DFT results

r2SCAN run on tetragonal SiO2 in I4/mmm, No. 139 finished: minimum silicon–oxygen bond distance d_min = 1.61 Å
r2SCAN run on hexagonal Al2Cs3F9 in P63/mmc, No. 194 finished: minimum aluminum–fluorine bond distance d_min = 1.74 Å, minimum cesium–fluorine bond distance d_min = 3.02 Å